First-principles data

RbNaMgP2O7 (space group Pna2_1) | DFT-r2SCAN | heat of formation -2.62 eV per atom
Ru2NiCu5 (space group P3m1) | PET-OMat-S (machine-learned potential) | heat of formation 0.15 eV per atom
Sc5IrIn4 (space group P4/mmm) | vdW-DF-C09 (remark: doubtful: it includes the strain energy of another functional's geometry) | heat of formation -0.61 eV per atom
LuCo4B4 (space group P42/nmc) | DFT-r2SCAN | heat of formation -0.44 eV per atom
Li3Nb3Mo4B20 (space group P2/m) | DFT-r2SCAN | heat of formation -0.48 eV per atom
Nb6FeAl2 (space group P-62m) | OFR2 (remark: doubtful: it includes the strain energy of another functional's geometry) | heat of formation -0.16 eV per atom
PdCuO2 (space group R-3m) | WC | heat of formation -0.46 eV per atom
Cs2U3HfO12 (space group R-3m) | DFT-r2SCAN | heat of formation -3.23 eV per atom
Cs4NaNp3O12 (space group I4/mmm) | r2SCAN+U | heat of formation -2.60 eV per atom
InVO4 (space group Cmcm) | SCAN (remark: doubtful: it includes the strain energy of another functional's geometry) | heat of formation -2.28 eV per atom
YMo2Si2C (space group P4/mmm) | DFT-PBEsol | heat of formation -0.51 eV per atom
Mn4Fe3Ni (space group P-4m2) | DFT-PBEsol (remark: doubtful) | heat of formation -0.06 eV per atom